Crystal, Space group, Case, Functional, Result
Cs3K(O2)3, R-3c, -, r²SCAN, "plasma energy 0.60 eV; v_F,rms 0.51 ×10⁵ m/s; product of resistivity and mean free path 75.6 ×10⁻¹⁶ Ω m²; ω_p,min 0.39 eV; ω_p,max 0.88 eV; best-axis ρλ 37.9 ×10⁻¹⁶ Ω m²"
N2H7I, Pbcn, -, r2SCAN+rVV10, E_hull 0.0 meV/atom; cohesive energy 3.19 eV/atom; density ρ 2.12 g/cm³; DFT+SOC formation energy -0.443 eV/atom
Na1 O2 Ru1, "C2/m, #12", (201) surface plane, r²SCAN, surface energy per unit area 1.22 J m-2
As1 Mg5 Pd6, "Cmmm, #65", -, r²SCAN, Pd-4d N(E_F) per eV per Pd atom 0.23; As-4s N(E_F) per eV per As atom 0.11; As-4p N(E_F) per eV per As atom 0.55